We ran r²SCAN on orthorhombic Al₄BaCaPd₂ [Amm2] and found that its color coordinate L* is 73, its CIE a* is 4, its b* value is 0.00 and its C* is 4.
When Ca on Hf's site next to La on Hf's site in monoclinic HfO2 [P21/c] is calculated with r²SCAN (remark: the host may rearrange around Ca_Hf–La_Hf(0); the host may rearrange around Ca_Hf–La_Hf(-1)), the ε(−1/0) − Ev is 0.14 eV.
We ran r²SCAN+rVV10 on HgB2C8N8 [P-3m1] (at 0.5 GPa) and found that its electron effective mass is 1.30 m₀.
When He diffusing interstitially in wurtzite BeO (neutral charge state) is calculated with HSE06, the migration barrier along [0 0 1] is 1.82 eV.
We ran r²SCAN on CoNiZnGe [F-43m] and found that its occupation n_3d per Co atom is 8.0, its occupied Co 3d band centre relative to EF is -2.27 eV, its occupation n_3d per Ni atom is 9.0, its occupied Ni 3d band centre relative to EF is -2.38 eV, its occupation n_3d per Zn atom is 10 and its occupied Zn 3d band centre relative to EF is -7.91 eV.
We ran r²SCAN on langasite-type Ba₃Ga₃NbO₁₄Si₂(202̄1) (remark: may be polar) and found that its surface energy γ is 1.21 J m-2.
When a N vacancy defect (Vac_N) in triclinic C₂₀H₄₄Li₂N₄ [P1̄] (Wyckoff 2i, x = 0.11, y = 0.59, z = 0.21, at equilibrium with the decomposition phases) is calculated with r²SCAN+rVV10 with HSE06 band edges (remark: further charges may be stable), the midgap formation energy is 1.85 eV.
We ran HSE06 on TlMgNpCl6 [P-31c] and found that its calculated electronic band gap is 3.84 eV.
When GdSi23O47F [P1] is calculated with r²SCAN, the V/N is 13.0 Å³ per atom.
We ran r²SCAN+U on monoclinic CsFeO₅Pa [C2/c] and found that its electron effective mass is 0.94 m₀.
We ran HSE06 on Tl substituting for In (site 2 of 2) in PdIn [P6/mmm] (1 in 18) (remark: doubtful: it includes the strain energy of another functional's geometry) and found that its ΔE_sub is 0.67 eV.
We ran r²SCAN on Ta2C [Pnma] and found that its ΔHf is -0.69 eV/atom. When Ta2C (P-3m1) is measured, the formation enthalpy is -51 kcal/mol, or -0.737 eV/atom (298 K).
We ran r²SCAN+rVV10 on triclinic C₁₄H₁₃BrN₂PdS [P1̄] and found that its energy above the convex hull is 255 meV atom⁻¹, its cohesion energy is 4.90 eV/atom and its mass per unit volume is 2.10 g/cm^3.
We ran HSE06 on tetragonal SiTi₂ [I4/mcm] and found that its density of states N(E) averaged over approximately EF ± 0.4 eV is 0.365 states/eV per atom.
We ran PET-OMAD-S+D3(BJ) (machine-learned potential) on tetragonal BKLi₂N₂ [I4/mmm] and found that its elastic constant C44 is 24.51 GPa, its ν (Hill average) is 0.290, its longitudinal sound speed in the polycrystalline material is 7.038 km s⁻¹, its shear sound speed (polycrystalline) is 3.829 km s⁻¹ and its Debye temperature (elastic) is 572.1 K.
When hexagonal B₄Ir₃Pu₂Rh₃ [P6/mmm] (superlattice with a 1 + 1 repeat) is calculated with PET-OMat-S (machine-learned potential), the elastic constant C44 is 120.5 GPa, the ν (Hill average) is 0.273, the longitudinal sound speed in the polycrystalline material is 5.110 km s⁻¹, the shear sound speed (polycrystalline) is 2.855 km s⁻¹ and the Debye temperature (elastic) is 398.3 K.
When tetragonal Br₂Cl₄Rb₂Ti [I4/mmm] is calculated with r²SCAN+rVV10 shifted to the HSE06 gap, the photon energy hν at the 1 per micron onset of direct absorption is 3.11 eV, the calculated E_onset − Eg is 0.16 eV, the photon energy hν at the 10 per micron onset of direct absorption is 3.34 eV, the absorption coefficient at 589 nm from direct transitions is 0.00 per μm and the photovoltaic efficiency limit of a 0.5 μm film from direct optical transitions is 3.6 %.
We ran r²SCAN+rVV10 on P63mc MgTe(11-20) on Pnma SrV2O6(101) and found that its W_sep is 0.67 J m-2, its closest atomic contact across the interface is 2.00 Å and its interface dipole barrier is 1.91 eV.
We ran r²SCAN with HSE06 band edges on largely disordered CdCu on amorphous HfO2 (remark: a learned potential made the glass; doubtful) and found that its hole injection barrier is 3.949 eV.
We ran PBE0 on a defect pair of Si on the B site and C on the N site (Si_B–C_N) in cubic BN [F4̄3m] and found that its ε(0/+1) − Ev is 0.37 eV.
When the (001) surface of Zr2Pt2GaBi [I-42d] (ending in half a plane of Pt over Zr2GaBi) is calculated with r²SCAN, the vertical relaxation of surface platinum (negative towards the centre of the slab) is -0.43 Å.
We ran PET-OMAD-S (machine-learned potential) on orthorhombic La₂PTe [Pmmn] and found that its ΔHf is -1.48 eV/atom.
When orthorhombic Au₂GeSb [Pmmn] is calculated with r²SCAN, the unscreened Drude ħω_p is 6.87 eV, the lowest volume plasmon energy Ep is 12.87 eV, the −Re(ε)/Im(ε) at a wavelength of 633 nm is 0.95, the fraction of incident sunlight absorbed by an opaque specimen is 24 %, the fraction of daylight transmitted by a 10-nm-thick film is 21 % and the width of the photon-energy range with hyperbolic dispersion is 0.00 eV.
We ran r²SCAN on monoclinic LaPd₂Sr [P2₁/m] and found that its magnitude of e²qQ/h at the La site is 9.13 MHz and its highest ν_NQR(La) is 1.82 MHz.
When HgCd4SeTe4 [R3m] (-0.75% biaxial strain in the (0001) plane) is calculated with Stillinger-Weber (force field), the frequency of the lowest Γ-point optical mode (negative values denote imaginary frequencies) is 28.27 1/cm.
We ran PET-MAD-S 1.6 (machine-learned potential) on rhombohedral As₄Ga₄InN(112̄0) [R3m] (d_slab = 5.9 Å) and found that its surface energy γ is 0.71 J m-2.
When the RbHoS₂(112̄0) (R3̄m)/Sr₂TiO₄(001) (I4/mmm) interface is calculated with r²SCAN+rVV10, the W_sep is 0.81 J m-2, the closest atomic contact across the interface is 2.16 Å and the interface dipole barrier is 1.63 eV.
We ran r²SCAN+rVV10 with HSE06 band edges on La on the Hg site (La_Hg) in monoclinic HgMg₂Se₃ [Cc] (defect formation energy minimized over growth conditions) (remark: further charges may be stable) and found that its midgap formation energy is 1.28 eV.
We ran r²SCAN on orthorhombic Be₂Ni₂RuZr [Cmmm] and found that its bulk modulus K is 189 GPa.
We ran r²SCAN+rVV10 on the ZnS(110) (F4̄3m)/SiO₂(101̄0) (P3₂21) interface and found that its closest atomic contact across the interface is 1.88 Å.
We ran r²SCAN on YSc2GeC [P4/mmm] and found that its imaginary part of the interband dielectric function at 0.5 eV is 0.24, its imaginary part of the interband dielectric function at 0.75 eV is 4.4, its imaginary part of the interband dielectric function at 1 eV is 17, its imaginary part of the interband dielectric function at 1.25 eV is 16, its imaginary part of the interband dielectric function at 1.5 eV is 19 and its imaginary part of the interband dielectric function at 2 eV is 14.
When the SbI₃(0001) (R3̄)/MoTe₂(0001) (P6₃/mmc) interface, lattice match 2 is calculated with r²SCAN+rVV10, the W_sep is 0.230 J m-2, the closest atomic contact across the interface is 3.85 Å and the interface dipole barrier is -0.0174 eV.